Computed values

| formula | space group | method | Raman shift Δν̃ of the most intense peak [cm^-1] | integrated intensity of the strongest Raman line as a percentage of the total | Raman efficiency of the strongest peak [×10⁻⁹ per cm per sr] | summed Raman efficiency ΣS_i (all peaks) [×10⁻⁹ per cm per sr] | average electronic permittivity εel |
|---|---|---|---|---|---|---|---|
| GaO4V | Pnc2, No. 30 | r2SCAN meta-GGA | 767 | 25 | 1200 | 4900 | 6.23 |
| ordered SnTe0.25S0.75 | Pm, No. 6 | r²SCAN+rVV10 and r²SCAN | 128 | 29 | 91000 | 320000 | 15.24 |